First-principles data

SrMg6Ag2 (P4/mmm, #123) by r2SCAN -> interband ε2 (0.5 eV) 107, interband ε2 (0.75 eV) 44, interband ε2 (1 eV) 35, interband ε2 (1.25 eV) 22, interband ε2 (1.5 eV) 14, interband ε2 (2 eV) 12
RbKInSb (P-6m2, #187) by PBEsol -> volume 37.5 Å³/atom
Na2CaPaS4 (P2/m, #10) by r2SCAN -> sizes of spin moments (with spin-orbit coupling, Pa) 0.84 μB
HoNiSi2 (Cmcm, #63) by r2SCAN -> elastic constant (C11) 202 GPa, elastic constant (C12) 99.3 GPa, elastic constant (C13) 70.9 GPa, elastic constant (C22) 215 GPa, elastic constant (C23) 115 GPa, elastic constant (C33) 235 GPa
Hf(0001) grown on Na3As(0001) by r2SCAN+rVV10 -> shortest distance across 2.75 Å, interface dipole 2.62 eV
RbZnIF2 (Cmcm) by r2SCAN+rVV10 shifted to the HSE06 gap -> refractive index at long wavelengths 1.65, electronic permittivity 2.71, refractive index at 589 nm 1.67, birefringence at long wavelengths 0.082, birefringence at 589 nm 0.092, Abbe number 35
Pb3Sn2S3Se2 (Cm), As substituting for Se (next to 6 Pb), 1 in 6 by HSE06 (remark: doubtful: it includes the strain energy of another functional's geometry) -> substitution energy 1.54 eV
ZnIn3AsTe4 (P1, #1), electrons as charge carriers by HSE06 + spin-orbit coupling -> Seebeck coefficient at 300 K (doping 1e+18 per cm³) -210 μV/K, Seebeck coefficient at 300 K (doping 1e+19 per cm³) -71 μV/K, Seebeck coefficient at 300 K (doping 1e+20 per cm³) -49 μV/K
ordered ZnTe0.8S0.2 (Imm2, #44) by r2SCAN+rVV10 -> elastic constant (C11) 97.5 GPa, elastic constant (C12) 25.1 GPa, elastic constant (C13) 44.3 GPa, elastic constant (C22) 100 GPa, elastic constant (C23) 45.4 GPa, elastic constant (C33) 77.3 GPa
YCuIn (P-62m, #189) by r2SCAN -> percent change of axes for 1 percent of volume (a) 0.31, percent change of axes for 1 percent of volume (c) 0.39
Zr6AlTe2 (P31m, #157), neutral interstitial Te, 27-atom cell, from the pure elements by PET-OMAD-S (machine-learned potential) -> formation energy 3.07 eV
BaP2 (P21/c, #14) by r2SCAN + spin-orbit coupling (remark: The undoped crystal's own electrons and holes change the coefficient by 10 μV/K or more up to 10¹⁸ per cm³ at 600 K and up to 10¹⁹ at 900 K, and the second set's often at heavier doping and lower temperature too. Those values hang on the gap, and on giving electrons and holes the same relaxation time. r2SCAN usually makes a gap too narrow. HSE06 gives these bands a gap of 1.12 eV) -> undoped Seebeck coefficient (600 K) -248 μV/K, undoped Seebeck coefficient (900 K) -179 μV/K
Li3Co3MnO8 (C2/m) by r2SCAN+U -> energy above hull 37 meV/atom, density 4.88 g/cm³
Zn3Ga7 (C2/m, #12) by r2SCAN -> absorption of a small sphere in water (400 to 700 nm) 2.1 μm²/μm³, absorption of a small sphere in water (700 to 1350 nm) 0.62 μm²/μm³
dithionitronium hexafluoroarsenate ((NS2)(AsF6)) (C2/m, #12) by r2SCAN+rVV10 -> density 2.93 g/cm³, energy above competing phases 60 meV/atom, cohesive energy 3.46 eV/atom [expt.: density 2.66 g/cm³ (monoclinic, single crystal, 293 K, X-ray density, X-ray diffraction)]
Hf2Ti4Ge3C3 (C2/c, #15) by r2SCAN -> band centre from the Fermi level (filled shells, Ge 4p) -3.25 eV, electrons per atom (filled shells, C 2p) 3.3, band centre from the Fermi level (filled shells, C 2p) -3.71 eV
AsTeSe2 (P1, #1) by optB86b-vdW -> barrier to sliding 12.29 meV/Å², barrier to sliding, at the harder gap if there are two 12.29 meV/Å²
Ba2Ag4Sn3Sb (P-4m2, #115) by r2SCAN -> field gradient Vzz (Ba) 2.19 ×10²¹ V/m², field gradient's asymmetry (Ba) 0.60, quadrupole coupling size (Ba) 12.5 MHz, highest NQR line (Ba) 6.61 MHz, field gradient Vzz (Sb) -18.6 ×10²¹ V/m², field gradient's asymmetry (Sb) 0.00
BaLaAu2Sn2 (P-3m1, #164) by PBEsol -> bulk modulus 56 GPa
CuMn2O4 (Imma) by r2SCAN+U -> calculated band gap 0.00 eV
LaBi2Al5S12 (I41/acd), gap: HSE06, wavelength: 248, period: 100, width: 30, height: 150 by r2SCAN with the gap of HSE06, with independent particles -> film's refractive index n at 248 nm 2.68, film's extinction coefficient k at 248 nm 1.90
Ti2MnAg (P4/mmm, #123) by r2SCAN -> shear modulus 46.7 GPa, Young's modulus 126 GPa, Poisson ratio 0.35, density 7.09 g/cm³, hydrostatic bulk modulus 138 GPa, universal anisotropy index 2.0
SrInMoF6 (P-31c) by r2SCAN+U -> mean Bader charge (Sr) 1.74 e, mean Bader charge (In) 0.98 e, mean Bader charge (Mo) 2.15 e, mean Bader charge (F) -0.81 e
CaSc2VO6 (P1) by r2SCAN+U -> bulk modulus 168 GPa
Sr2LaWO6 (P-1) by r2SCAN+U -> volume 15.0 Å³/atom
Ag2CrCl6 (P-1, #2) by r2SCAN+U+rVV10 -> plasma frequency 0.41 eV, rms Fermi velocity 0.93 ×10⁵ m/s, resistivity times mean free path 312 ×10⁻¹⁶ Ω m², lowest plasma frequency 0.16 eV, highest plasma frequency 0.63 eV, resistivity times mean free path along best axis 145 ×10⁻¹⁶ Ω m²
LiSc2MgHg4 (R-3m, #166) by r2SCAN -> width of hyperbolic range 0.00 eV, mean interband ε2 from 800 to 2500 nm 33
AgZn2AlS4 (I-42m, #121) by r2SCAN (remark: signs depend on the cell's orientation) -> electrons' part of the Pockels coefficient (r41) 1.00 pm/V, electrons' part of the Pockels coefficient (r63) 0.97 pm/V
ScHfZr2O (P4/mmm, #123) by r2SCAN -> shear modulus 68.3 GPa, Young's modulus 173 GPa, Poisson ratio 0.26, density 7.61 g/cm³, hydrostatic bulk modulus 122 GPa, universal anisotropy index 0.35
Cr2O3(10-11) grown on LiTa3O8(010) by r2SCAN+rVV10 -> work of separation 2.32 J/m², shortest distance across 1.95 Å, interface dipole -1.00 eV
Cs8In2O7 (P21/c) by r2SCAN + spin-orbit coupling -> valence spin splitting 0.00 meV, valence spin splitting coefficient α 0.00 eV Å, conduction spin splitting 0.00 meV, conduction spin splitting coefficient α 0.00 eV Å
ordered Ta0.5Nb0.5Si2 (Cm, #8) by HSE06 (remark: doubtful: it includes the strain energy of another functional's geometry) -> formation energy -0.09 eV/atom